Computed values

Calculations on trigonal SnVCl6 [P-31c] with r²SCAN + SOC yield an orbital moments (spins along [1 0 −0.10], V) of -0.026 μB.